Calculated properties

## PtFe₂O (space group C2, no. 5)
r²SCAN results
elastic constant C11: 178 GPa
elastic constant C12: 106 GPa
elastic constant C13: 146 GPa
elastic constant C22: 150 GPa
elastic constant C23: 113 GPa
elastic constant C33: 319 GPa

## CoY₆Te₂ (space group Amm2, no. 38)
r²SCAN+rVV10 results
elastic constant C11: 95.8 GPa
elastic constant C12: 44.7 GPa
elastic constant C13: 32.2 GPa
elastic constant C22: 89.2 GPa
elastic constant C23: 47.7 GPa
elastic constant C33: 101 GPa

## AuCuCaSi₂ (space group I4̄m2, no. 119)
r²SCAN results
elastic constant C11: 178 GPa
elastic constant C12: 40.5 GPa
elastic constant C13: 77.2 GPa
elastic constant C33: 196 GPa
elastic constant C44: 56.7 GPa
elastic constant C66: 32.7 GPa

## PtNi₄Y (space group Cmmm, no. 65)
r²SCAN results
elastic constant C11: 265 GPa
elastic constant C12: 127 GPa
elastic constant C13: 110 GPa
elastic constant C22: 280 GPa
elastic constant C23: 110 GPa
elastic constant C33: 330 GPa

## MoRbCl₆ (space group Cm, no. 8)
r²SCAN+U+rVV10 results
elastic constant C11: 25.4 GPa
elastic constant C12: 8.1 GPa
elastic constant C13: 7.3 GPa
elastic constant C22: 15.2 GPa
elastic constant C23: 13.1 GPa
elastic constant C33: 24.4 GPa

## MnNiAs (space group Pnma)
r²SCAN results
elastic constant C44: 37.4 GPa
elastic constant C55: 48.7 GPa
elastic constant C66: 22.8 GPa

## Pt₇Hf (space group I4/mmm, no. 139)
r²SCAN results
elastic constant C11: 315 GPa
elastic constant C12: 232 GPa
elastic constant C13: 211 GPa
elastic constant C33: 332 GPa
elastic constant C44: 99.1 GPa
elastic constant C66: 114 GPa

## Co₃Er₂Ge₅ (space group C2/c, no. 15)
r²SCAN results
elastic constant C46: -5.4 GPa

## RhCoBi₂O₆ (space group P2₁/c, no. 14)
r²SCAN+U results
elastic constant C44: 74.5 GPa
elastic constant C55: 59.1 GPa
elastic constant C66: 44.3 GPa
elastic constant C15: -18.7 GPa
elastic constant C25: -9.3 GPa
elastic constant C35: -7.7 GPa

## La6Sb2TeSe3 (space group C2/m)
r²SCAN+rVV10 results
elastic constant C46: -11.7 GPa

## Zn₁₁IrLa (space group C2/m, no. 12)
r²SCAN results
elastic constant C44: 79.0 GPa
elastic constant C55: 48.3 GPa
elastic constant C66: 30.9 GPa
elastic constant C15: -0.1 GPa
elastic constant C25: 1.9 GPa
elastic constant C35: 5.2 GPa

## GaTi₂C MAX phase
r²SCAN results
elastic constant C11: 328 GPa
elastic constant C12: 72.1 GPa
elastic constant C13: 68.1 GPa
elastic constant C33: 289 GPa
elastic constant C44: 112 GPa

## TiCaSi₂O₇ (space group C2, no. 5)
r²SCAN results
elastic constant C46: 8.6 GPa

## RuTiZr (space group Imma, no. 74)
r²SCAN results
elastic constant C11: 221 GPa
elastic constant C12: 99.8 GPa
elastic constant C13: 130 GPa
elastic constant C22: 266 GPa
elastic constant C23: 150 GPa
elastic constant C33: 244 GPa

## C12H10Cl2N2O6 (space group P-1)
r²SCAN+rVV10 results
elastic constant C44: 8.6 GPa
elastic constant C55: 19.1 GPa
elastic constant C66: 21.4 GPa
elastic constant C14: -2.6 GPa
elastic constant C15: 25.6 GPa
elastic constant C16: -6.5 GPa

## AuCa₃Ge₃ (space group C2/m, no. 12)
r²SCAN results
elastic constant C46: 5.5 GPa

## Ti3V2Al3 (space group Immm)
r²SCAN results
elastic constant C44: 10.7 GPa
elastic constant C55: 104 GPa
elastic constant C66: 124 GPa

## InZr₄Ge₇ (space group I4̄m2, no. 119)
r²SCAN results
elastic constant C11: 221 GPa
elastic constant C12: 90.3 GPa
elastic constant C13: 60.9 GPa
elastic constant C33: 178 GPa
elastic constant C44: 70.0 GPa
elastic constant C66: 107 GPa

## Au₄Ag (space group C2/m, no. 12)
r²SCAN results
elastic constant C44: 29.2 GPa
elastic constant C55: 25.2 GPa
elastic constant C66: 16.3 GPa
elastic constant C15: 0.0 GPa
elastic constant C25: 8.1 GPa
elastic constant C35: -10.4 GPa

## Cu₂SO₄ (space group C2/c, no. 15)
r²SCAN results
elastic constant C46: 3.0 GPa

## Ca2ScWO6 (space group C2/m)
r²SCAN+U results
elastic constant C11: 277 GPa
elastic constant C12: 90.2 GPa
elastic constant C13: 138 GPa
elastic constant C22: 276 GPa
elastic constant C23: 123 GPa
elastic constant C33: 268 GPa

## C₁₆H₁₄CaN₂O₄ (space group C2/c, no. 15)
r²SCAN+rVV10 results
elastic constant C44: 12.4 GPa
elastic constant C55: 4.5 GPa
elastic constant C66: 3.2 GPa
elastic constant C15: -5.1 GPa
elastic constant C25: -0.7 GPa
elastic constant C35: 4.6 GPa

## La2O2(CO3) (space group C2/c)
r²SCAN results
elastic constant C44: 57.6 GPa
elastic constant C55: 57.4 GPa
elastic constant C66: 37.8 GPa
elastic constant C15: 0.7 GPa
elastic constant C25: 0.0 GPa
elastic constant C35: 0.4 GPa

## Y₃AsSe₂ (space group P3̄m1, no. 164)
r²SCAN results
elastic constant C11: 144 GPa
elastic constant C12: 42.5 GPa
elastic constant C13: 60.6 GPa
elastic constant C33: 123 GPa
elastic constant C44: 67.5 GPa
elastic constant C14: 26.1 GPa

## NbLaO₄ (space group I4₁/a, no. 88)
r²SCAN results
remark: elastically unstable
elastic constant C11: 194 GPa
elastic constant C12: 121 GPa
elastic constant C13: 72.6 GPa
elastic constant C33: 165 GPa
elastic constant C44: 36.3 GPa
elastic constant C66: 37.3 GPa

## BaCu2GaS4 (space group I-42m)
r²SCAN results
elastic constant C11: 100 GPa
elastic constant C12: 73.3 GPa
elastic constant C13: 44.7 GPa
elastic constant C33: 68.8 GPa
elastic constant C44: 23.9 GPa
elastic constant C66: 34.1 GPa

## C₁₄H₁₈Cl₂N₂Pd (space group P1̄, no. 2)
r²SCAN+rVV10 results
elastic constant C45: -1.9 GPa
elastic constant C46: 0.1 GPa
elastic constant C56: 0.7 GPa

## AlMg₃Ca₆ (space group P2₁/m, no. 11)
r²SCAN results
elastic constant C11: 46.1 GPa
elastic constant C12: 16.1 GPa
elastic constant C13: 12.0 GPa
elastic constant C22: 52.8 GPa
elastic constant C23: 13.5 GPa
elastic constant C33: 42.9 GPa

## AlCrFe₂ (space group Fm3̄m, no. 225)
r²SCAN results
elastic constant C11: 196 GPa
elastic constant C12: 101 GPa
elastic constant C44: 119 GPa

## Co₂GeSi (space group P2₁, no. 4)
r²SCAN results
elastic constant C44: 113 GPa
elastic constant C55: 112 GPa
elastic constant C66: 114 GPa
elastic constant C15: 0.8 GPa
elastic constant C25: 1.9 GPa
elastic constant C35: -4.5 GPa

## C₄H₆N₄O (space group P2₁/c, no. 14)
r²SCAN+rVV10 results
elastic constant C46: 0.1 GPa

## Rh₂ZnTe₄ (space group Fd3̄m, no. 227)
r²SCAN+rVV10 results
elastic constant C11: 117 GPa
elastic constant C12: 60.4 GPa
elastic constant C44: 38.3 GPa